Computed values

Within BLYP, intermetallic Ru3Ir (Pmm2, No. 25) is found to have a cell volume (4 atoms) of 58.50 Å³ and a volume per atom of 14.62 Å³.